DFT results

Formula & Space group & Functional & Result \\
\hline
RbKAuSb & P21/m & DFT (r2SCAN) & unit cell volume (8 atoms) 286.7 Å³ \\
PtFe$_{3}$N & Pm$\bar{3}$m, #221 & PET-OMat-S (machine-learned potential) & unit cell volume 57.54 Å³; number of formula units Z 1; volume per atom 11.51 Å³ \\
CaLu3Mg2Ga3 & Amm2 & DFT (r2SCAN) & unit cell volume 409.3 Å³; number of formula units Z 2 \\
ZrSnS$_{3}$ & Pnma, #62 & r2SCAN+D3(BJ) & unit cell volume (Z = 4) 478.7 Å³; volume per atom 23.93 Å³ \\
GaIn$_{2}$AlAs$_{2}$Sb$_{2}$ & Pmm2, #25 & PBE+D3(BJ) & unit cell volume 232.8 Å³; number of formula units Z 1 \\
HfCoNiSi2 & I-4m2 & DFT-PBEsol & unit cell volume 130.8 Å³; number of atoms in the cell 10 \\
Ni$_{2}$RbP$_{2}$ & I4/mmm, #139 & DFT (r2SCAN) & unit cell volume 196.4 Å³; number of formula units Z 2 \\
C$_{6}$H$_{4}$ClBi$_{3}$ & P$\bar{1}$, #2 & r2SCAN+D3(BJ) & unit cell volume 478.2 Å³; number of formula units Z 2; volume per atom 17.08 Å³ \\
CrSr$_{2}$O$_{4}$ & I4/mmm, #139 & r2SCAN+U & unit cell volume (28 atoms) 364.3 Å³ \\
InNiLa & P$\bar{6}$2m, #189 & DFT (r2SCAN) & unit cell volume 201.2 Å³; number of formula units Z 3 \\
L12 Ni$_{3}$Ge & - & WC & unit cell volume (Z = 1) 44.32 Å³; volume per atom 11.08 Å³ \\
tetragonal potassium antimony hexafluoride & P4$_{2}$/mcm, #132 & DFT (r2SCAN) & unit cell volume (Z = 2) 266.1 Å³; volume per atom 16.63 Å³ \\